Simulation summary

Task: estimate the MACE-MPA-0 (machine-learned potential) result for In4Pd3Au (space group P3m1).
Answer: unit-cell volume 162.5 Å³ and number of atoms in the cell 8

Task: estimate the r2SCAN+rVV10 result for IrK2Br6 (space group C2/m).
Answer: unit cell volume (Z = 2) 522.9 Å³

Q: What does DFT (LDA) give for Sn2BaO3 (space group P4/nmm)?
A: The unit cell volume (Z = 2) is 246.6 Å³.

Task: estimate the DFT (r2SCAN) result for Co4Fe2B3 (space group I4/mcm).
Answer: unit cell volume (36 atoms) 315.7 Å³ and volume per atom 8.770 Å³

Q: What does rSCAN give for NiAs-type AlAs (space group P63/mmc)?
A: The unit cell volume (4 atoms) is 72.26 Å³.

Q: What does PET-OMat-S (machine-learned potential) give for NiTa3Zr3Ge2 (space group P-62m)?
A: The volume of the conventional unit cell (9 atoms) is 162.6 Å³ and the volume per atom is 18.07 Å³.

Q: What does DFT-PBE give for cubic HfO2 (space group Fm-3m)?
A: The unit-cell volume is 131.0 Å³ and the number of formula units Z is 4.

Task: estimate the DFT-PBE result for Hf2ZrNi3Si3 (space group P21/m).
Answer: unit cell volume 265.5 Å³, number of atoms in the cell 18 and volume per atom 14.75 Å³

Q: What does DFT-PBE give for SnAg2Zn (space group Fm-3m)?
A: The unit-cell volume (16 atoms) is 312.1 Å³.

Task: estimate the PET-MAD-S 1.6 (machine-learned potential) result for GaIn2N3 (space group Cm).
Answer: volume of the unit cell 337.6 Å³ and number of atoms in the cell 24

Task: estimate the hybrid DFT (HSE06) result for AlGaAgCuO4 (space group I-4).
Answer: cell volume V 197.3 Å³, number of atoms in the cell 16 and volume per atom 12.33 Å³

Task: estimate the DFT (r2SCAN) result for Sn6Bi4La2O21 (space group I-42d).
Answer: unit cell volume (Z = 4) 1840 Å³